Simulation summary

Formula; Space group; System; measured; Theory; Remark; Result
film of tetragonal Pb2ZrTiO6(100) [perovskite (110)] on orthorhombic Sc2Te3(001); -; -; -; r2SCAN+rVV10; -; d_min (film–substrate) 1.90 Å
MgP2O6; C2/c, monoclinic; S replacing O, Wyckoff position 8f (0.08, 0.11, 0.15); -; r2SCAN with HSE06 band edges; further charges may be stable; "(1+/0) charge transition level above the VBM 0.93 eV; (1+/0) charge transition level below the CBM 6.81 eV"
GdCu3Mn4O12; Im-3, cubic; -; -; r2SCAN+U; -; highest zero-field quadrupole resonance frequency of the O nuclei 1.34 MHz
T2-Ta5B2Si; -; neutral Ta vacancy defect (9-fold site), supercell of 32 atoms; -; HSE06; -; average DOS within approximately ±0.4 eV of the Fermi level 0.272 states/eV per atom
Cd2ZnSe3; I-4m2; at 6 GPa; -; PBEsol; without LO-TO splitting; highest Γ-point phonon frequency 238 cm-1
cubic Laves phase ZrIr2; -; (331) face, top layer a half-occupied layer of Ir, then Zr; -; r2SCAN; -; surface energy γ 2.16 J m-2
ordered Cd0.8Zn0.2O; R3m, rhombohedral; -; -; r2SCAN; -; "effective hole mass parallel to the ab plane 1.7 mₑ; m_h* (∥ c) 11 mₑ"
Sr2NiGa3Ge4; P-4m2, tetragonal; -; -; r2SCAN; -; "unsigned quadrupole coupling constant (QCC) of Ni 6.19 MHz; highest zero-field quadrupole resonance frequency of the Ni nuclei 3.10 MHz"
La3GaO6; Cmc2_1, orthorhombic; for T = 600 K; -; r2SCAN; -; "50% thermal conductivity accumulation frequency at 100 nm grain size 52 cm-1; 90% thermal conductivity accumulation frequency at 100 nm grain size 181 cm-1"
Y3Fe2Si3; Cmcm; -; -; r2SCAN; -; Curie–Weiss θ -372 K
Cr2AlC MAX phase; P6_3/mmc, hexagonal; -; a = 2.862, c = 12.832 Å (Cr2AlC type); HSE06; -; "lattice parameter a 2.883 Å; cell length c 13.028 Å"
K2Na2TeS; P4mm, tetragonal; -; -; r2SCAN+rVV10; -; "convex hull distance ΔE_hull 36 meV/atom; cohesive energy 2.84 eV/atom; mass per unit volume 2.64 g/cm3; formation energy with SOC -1.219 eV/atom"
Hg4GeTe5; P2_1, monoclinic; -; -; r2SCAN+rVV10; -; mean atomic volume 35.1 A^3/atom
La3PN; P2_1/m, monoclinic; -; -; r2SCAN+rVV10; -; "main component V_zz of the EFG tensor at N 1.81 ×10²¹ V/m²; EFG asymmetry (N) 1; unsigned quadrupole coupling constant (QCC) of N 0.896 MHz; highest zero-field quadrupole resonance frequency of the N nuclei 0.895 MHz"
Li8N2Te; I4_1md, tetragonal; Te self-interstitial; -; r2SCAN with HSE06 band edges; further charges may be stable; "(1-/2-) charge transition level above the VBM 2.35 eV; (1-/2-) charge transition level below the CBM 1.04 eV"
PdPt2Be3; P-3m1, trigonal; -; -; r2SCAN; -; "partial DOS of Pd 4d states at E_F per eV and Pd atom 0.51; partial DOS of Pt 5d states at E_F per eV and Pt atom 0.45"
W2Be17; R-3m, rhombohedral; -; -; r2SCAN; -; "Fermi-level DOS including spin-orbit effects 0.27 per eV per atom; E_coh with spin-orbit coupling 4.30 eV/atom"
CaAgSeI; R-3m, rhombohedral; -; -; LDA; -; softest optical mode frequency at q = 0 (negative if unstable) 29.75 cm-1
TlCdFe2Cl8; P1, triclinic; -; -; r2SCAN+U+rVV10 shifted to the HSE06 gap; -; "static index of refraction (electronic only) 1.87; high-frequency dielectric constant ε_∞ 3.48; index of refraction at 589 nm 1.94; long-wavelength Δn 0.061; optical birefringence at 589 nm 0.075; photon energy hν at the 1 per micron onset of direct absorption 2.67 eV"
K3TlS3; C2/m; -; -; r2SCAN+rVV10; -; "conduction-band effective mass at 20° from the normal to the (001) plane 0.32 mₑ; m_e* along b 0.41 mₑ; electron m* at 17° relative to [10−1] 0.64 mₑ"
Mg4Sc3S8; C2/m, monoclinic; -; -; r2SCAN; -; "Bader partial charge averaged over Mg sites 1.71 e; Bader partial charge averaged over Sc sites 1.81 e; Bader partial charge averaged over S sites -1.53 e"
CaAlLaAg; P4mm; -; -; PET-OMat-S (machine-learned potential); -; E_form -0.29 eV/atom
PuH2Br; R-3m; -; -; r2SCAN+rVV10; -; Pu-site μ_spin magnitude (incl. SOC) 4.03 μ_B
LiNbO3-type MgSnO3; -; Li replacing Mg; -; r2SCAN with HSE06 band edges; further charges may be stable; "(0/1-) charge transition level above the VBM 1.42 eV; (0/1-) charge transition level below the CBM 2.72 eV"
Lu3Te4; Cmmm, orthorhombic; -; -; Eliashberg theory (on r2SCAN's linear response, with PBEsol's spin-orbit correction); -; "γ (r2SCAN, with SOC correction if any) 5.47 mJ/(mol K²); anisotropic Eliashberg T_c (r2SCAN, with any spin-orbit correction) 0.0 K; electron-phonon interaction constant λ 0.25; r2SCAN superconducting transition temperature from isotropic Eliashberg theory including any spin-orbit correction 0.0 K; product λ⟨ω²⟩ of EPC constant and mean square phonon frequency in r2SCAN, with any SOC correction 33 meV²; ω_log 10.0 meV"
Fr2TlInI6; Fm-3m; on the lattice of Fr2TlInBr6; -; r2SCAN; -; static dielectric constant κ 12.6
MgLaRh4; F-43m, cubic; -; -; PET-OMAD-S (machine-learned potential); -; "longitudinal sound speed in the polycrystalline material 4.675 km/s; transverse sound velocity v_t of the polycrystalline aggregate 2.054 km/s; θ_D from the mean sound velocity 267.5 K"
RhIr2; C2/m, monoclinic; -; -; HSE06; -; "mass per unit volume 19.55 g/cm3; E_compound − E_competing phases 7 meV/atom"
Mg2Pt5Cu; I4/mmm, tetragonal; -; -; r2SCAN; -; B_0 191 GPa
CaTa2O6; P4_2/mnm, tetragonal; -; -; r2SCAN+SOC; -; "magnitude of the valence-band spin splitting 0.00 meV; valence-band spin-splitting strength α_v 0.00 eV Å; conduction band spin-splitting energy 0.00 meV; CB spin-splitting coefficient α 0.00 eV Å"
Sr2CuF6; Cmce, orthorhombic; -; -; r2SCAN; -; "elastic stiffness C11 137 GPa; elastic stiffness C12 53.9 GPa; elastic stiffness C13 53.8 GPa; elastic stiffness C22 105 GPa; elastic stiffness C23 50.4 GPa; elastic stiffness C33 105 GPa"
NaHoF4; C2/c, monoclinic; -; -; r2SCAN0; -; mean atomic volume 12.9 A^3/atom